Calculated properties

## orthorhombic Fe6 In2 Pb3 Sn1 [#44]
PBEsol results
remark: not the ground state
volume of the conventional unit cell: 434.8 Å³
number of formula units Z: 2
volume per atom: 18.12 Å³

## tetragonal Rh3 Ta2 Y1 [#123]
HSEsol results
unit cell volume: 103.1 Å³
number of formula units Z: 1

## tetragonal B2 Mg2 Sc1 Y1 [#115]
r2SCAN results
volume of the unit cell (Z = 1): 105.7 Å³

## orthorhombic Se8 Ti1 Zr3 [#65]
PBEsol results
cell volume: 598.4 Å³
number of formula units Z: 2

## monoclinic Mn1 Se4 Tl2 U1 [#10]
r2SCAN+rVV10 results
unit cell volume: 218.5 Å³
number of formula units Z: 1

## NaLaScSbO6 [Pc]
r2SCAN results
unit cell volume (Z = 2): 251.8 Å³

## BaIrSiO6 [P312]
r2SCAN results
cell volume (Z = 1): 124.6 Å³

## orthorhombic Cu1 O1 [#64]
PBEsol results
cell volume V: 161.2 Å³
number of atoms in the cell: 16

## triclinic Ag4 Al4 O3 S5 [#1]
HSE06 results
unit cell volume (16 atoms): 294.2 Å³

## rhombohedral N1 Sn1 Ti2 [#166]
MS-PBEl results
cell volume (hexagonal axes): 176.7 Å³
number of formula units Z: 3
volume per atom: 14.72 Å³

## chalcopyrite AgInSe2 [I-42d]
r2SCAN+SOC results
unit cell volume (16 atoms): 449.0 Å³

## Li7PH4 [I4/mmm]
r2SCAN results
unit cell volume (24 atoms): 244.6 Å³